WC run on ordered Mg0.25Cd0.75Se0.25Te0.5S0.25 (#6) finished: cell volume = 236.3 Å³, number of atoms in the cell = 8
DFT (r2SCAN) run on In6CN2 (P-1) finished: cell volume (9 atoms) = 155.7 Å³
DFT (r2SCAN) run on MgScAlO4 (R3m) finished: cell volume (hexagonal axes, Z = 3) = 226.6 Å³, volume per atom = 10.79 Å³
DFT-LDA run on AgCd2GaS4 (#6) finished: cell volume = 179.3 Å³, number of atoms in the cell = 8
MACE-MPA-0 (machine-learned potential) run on SrLi4Ge3 (P4/mmm) finished: cell volume (Z = 1) = 170.8 Å³
rev-vdW-DF2 run on PbS2Sn (#8) finished: cell volume = 408.2 Å³, number of formula units Z = 4
DFT (PBE) run on TiSi3O8 (C2/m) finished: cell volume = 208.4 Å³, number of formula units Z = 2
DFT (r2SCAN) run on Cs2ZrF6 (P-3m1) finished: cell volume (9 atoms) = 176.6 Å³, volume per atom = 19.62 Å³
DFT (r2SCAN) run on O31Ti16 (#12) finished: cell volume (94 atoms) = 1118 Å³
DFT (r2SCAN) run on Ni2SiY (#62) finished: cell volume (16 atoms) = 240.6 Å³, volume per atom = 15.04 Å³
MS2 run on B19 TiPd (Pmma) finished: cell volume = 61.16 Å³, number of atoms in the cell = 4
PET-OMat-S (machine-learned potential) run on ordered Si0.5Ge0.5 (#164) finished: cell volume = 87.81 Å³, number of atoms in the cell = 4
vdW-DF2 run on CuHfMn3Zn (#160) finished: cell volume (hexagonal axes) = 254.3 Å³, number of formula units Z = 3
DFT (r2SCAN) run on Co8Fe4GaSi3 (#166) finished: cell volume (hexagonal axes) = 531.4 Å³, number of formula units Z = 3
PET-OMat-S (machine-learned potential) run on B2NP (#115) finished: cell volume (4 atoms) = 35.10 Å³
DFT (r2SCAN) run on B2InIr5Mg2 (#127) finished: cell volume (Z = 2) = 274.6 Å³
r2SCAN+rVV10 run on Cu3ISn4 (#166) finished: cell volume (hexagonal axes, Z = 3) = 536.6 Å³
MACE-MPA-0 (machine-learned potential) run on In2N4ScY (#12) finished: cell volume = 209.4 Å³, number of atoms in the cell = 16
hybrid DFT (HSE06) run on AuPtSbSc2Sn (#25) finished: cell volume = 131.3 Å³, number of atoms in the cell = 6
DFT (r2SCAN) run on O8PaTh3 (#166) finished: cell volume (hexagonal axes) = 520.2 Å³, number of formula units Z = 3, volume per atom = 14.45 Å³
DFT (r2SCAN) run on rutile GeO2 (P42/mnm) finished: cell volume (6 atoms) = 56.07 Å³
r2SCAN+rVV10 run on UI3Cl (C2/m) finished: cell volume = 766.8 Å³, number of atoms in the cell = 20
DFT (r2SCAN) run on CdCs2Se2 (#72) finished: cell volume = 782.3 Å³, number of formula units Z = 4
DFT (r2SCAN) run on AlIr2TaY (#119) finished: cell volume (Z = 2) = 190.5 Å³
r2SCANh run on Li2CuSnBS5 (C2221) finished: cell volume = 730.8 Å³, number of atoms in the cell = 40
DFT (PBEsol) run on ZrNb3Mn4Sb4 (P-43m) finished: cell volume = 219.0 Å³, number of atoms in the cell = 12
DFT (r2SCAN) run on AuFO2Sr2 (#166) finished: cell volume (hexagonal axes, 18 atoms) = 343.4 Å³, volume per atom = 19.08 Å³
AM05 run on Cs2I6Te (#225) finished: cell volume (36 atoms) = 1664 Å³, volume per atom = 46.22 Å³
r2SCAN+U run on Cr2TcO6 (P42/mnm) finished: cell volume = 182.2 Å³, number of formula units Z = 2
DFT (r2SCAN) run on HfTaGaC (P-3m1) finished: cell volume = 121.0 Å³, number of atoms in the cell = 8
DFT (PBEsol) run on BaIr2B2 (I4/mmm) finished: cell volume (Z = 2) = 172.9 Å³
r2SCAN+rVV10 run on H2KO2Rb (#87) finished: cell volume = 327.1 Å³, number of formula units Z = 4